r²SCAN run on MgAlGaTe4 (space group C2) finished: conventional cell volume = 459.5 Å³, number of formula units Z = 2